DFT results

formula & symmetry & case & method & phonon contribution to the resistivity at 77 K from Ziman's formula with the r2SCAN functional and any spin-orbit coupling (SOC) correction [uOhm cm] \\
\hline
Hf5CuSb3 & P63/mcm, No. 193 & - & the Boltzmann equation for a metal (r²SCAN, scaled by Ziman's formula, with PBEsol's spin-orbit correction) & 10.25 \\
SrHgAl & Pnma, No. 62 & spin-orbit: if heavy & the Boltzmann equation for a metal (r²SCAN, scaled by Ziman's formula, with PBEsol's spin-orbit correction) & 12.64 \\